DFT results

AmReH9 in P63/mmc
functional: hybrid DFT (HSE06)
calculated least direct gap: 1.32 eV

Tl2CeSe2Cl2 in I4/mmm
functional: r2SCAN+rVV10
calculated least direct gap: 0.67 eV
calculated band gap with spin-orbit coupling: 0.55 eV

Sr2SnI3 in P-3m1
functional: hybrid DFT (HSE06)
calculated least direct gap: 0.63 eV
calculated band gap with spin-orbit coupling: 0.55 eV

SrZnSbI in P-3m1
functional: hybrid DFT (HSE06)
calculated least direct gap: 0.55 eV

RbNdTe2 in R-3m
functional: hybrid DFT (HSE06)
remark: 4f levels left out
calculated least direct gap: 2.69 eV
calculated band gap with spin-orbit coupling: 1.62 eV
calculated least direct gap with spin-orbit coupling: 2.48 eV

Na2PtO2 in Immm
functional: hybrid DFT (HSE06)
calculated least direct gap: 3.26 eV

AgCrF4 in Pmna
functional: hybrid DFT (HSE06)
calculated least direct gap: 4.44 eV

Pb2MnO4 in P-421c
functional: DFT (PBE)
calculated least direct gap: 1.45 eV

NaTcCl4 in P-1
functional: hybrid DFT (HSE06)
calculated least direct gap: 3.00 eV

C16H13BN2 in P21
functional: hybrid DFT (HSE06)
calculated least direct gap: 2.90 eV
calculated band gap with spin-orbit coupling: 2.88 eV

NaPdF3 in Pnma
functional: hybrid DFT (HSE06)
calculated least direct gap: 3.84 eV
density: 4.62 g/cm³
energy above competing phases: 23 meV/atom

Cs2Na2NpSe4 in C2/m
functional: r2SCAN+rVV10
calculated least direct gap: 0.81 eV
calculated band gap with spin-orbit coupling: 0.58 eV

Gd(SO4)Cl in P21/c
functional: hybrid DFT (HSE06)
calculated least direct gap: 6.12 eV

C10H9FN2O4 in P-1
functional: hybrid DFT (HSE06)
calculated least direct gap: 3.34 eV
calculated band gap with spin-orbit coupling: 3.34 eV

KI in Fm-3m, based on the r²SCAN-rVV10 crystal structure
functional: hybrid DFT (HSE06)
calculated least direct gap: 5.03 eV
measured: band gap = 6.3 eV (rocksalt, 80 K, direct, Γ15(3/2)-Γ1 interband threshold, optical absorption)

LiTaOsGe in F-43m
functional: DFT (r2SCAN)
calculated least direct gap: 1.90 eV
calculated band gap with spin-orbit coupling: 0.74 eV

CaAgAsO4 in Cmcm
functional: hybrid DFT (HSE06)
calculated least direct gap: 4.10 eV
calculated band gap with spin-orbit coupling: 3.10 eV

KNaHgTe2 in I-4m2
functional: hybrid DFT (HSE06)
calculated least direct gap: 0.89 eV
calculated band gap with spin-orbit coupling: 0.74 eV
calculated least direct gap with spin-orbit coupling: 0.74 eV

KCaVO4 in P-1, non-spin-polarized
functional: hybrid DFT (HSE06)
calculated least direct gap: 5.70 eV
density: 2.72 g/cm³

K2SrHgF8 in P2/m
functional: hybrid DFT (HSE06)
calculated least direct gap: 1.57 eV
calculated band gap with spin-orbit coupling: 1.46 eV

Rb2HgPaCl6 in R3
functional: hybrid DFT (HSE06)
calculated least direct gap: 3.45 eV

Ba2MnSi2O7I in P4bm
functional: hybrid DFT (HSE06)
calculated least direct gap: 3.34 eV
density: 4.99 g/cm³
energy above competing phases: 59 meV/atom

BaTiN2 in P4/nmm
functional: hybrid DFT (HSE06)
calculated least direct gap: 1.99 eV
calculated band gap with spin-orbit coupling: 1.73 eV

KOsF6 in R-3
functional: hybrid DFT (HSE06)
calculated least direct gap: 3.81 eV
calculated band gap with spin-orbit coupling: 3.37 eV

gray As in R-3m
functional: HSEsol
remark: it relaxed far from the starting structure
calculated least direct gap: 1.64 eV
measured: As (black arsenic, Cmce): band gap = 0.3 eV (direct, bulk)

LaV2O6(IO3) in Pbcm
functional: hybrid DFT (HSE06)
calculated least direct gap: 4.00 eV
calculated band gap with spin-orbit coupling: 3.95 eV
calculated least direct gap with spin-orbit coupling: 4.00 eV

Mg7Co2O9 in Fm-3m
functional: r2SCAN+U
calculated least direct gap: 3.27 eV

brownmillerite-type Ca2Al2O5
functional: hybrid DFT (HSE06)
calculated least direct gap: 5.30 eV

HfMo6S8 in P1
functional: hybrid DFT (HSE06)
calculated least direct gap: 1.37 eV
calculated band gap with spin-orbit coupling: 1.16 eV

Ra3In2O5F2 in I4/mmm
functional: hybrid DFT (HSE06)
calculated least direct gap: 3.75 eV
calculated band gap with spin-orbit coupling: 2.85 eV
calculated least direct gap with spin-orbit coupling: 3.63 eV

RbVBrCl4 in C2/m
functional: hybrid DFT (HSE06)
calculated least direct gap: 2.43 eV

BiFe2ScO6 in R3
functional: hybrid DFT (HSE06)
calculated least direct gap: 3.21 eV
calculated band gap with spin-orbit coupling: 2.98 eV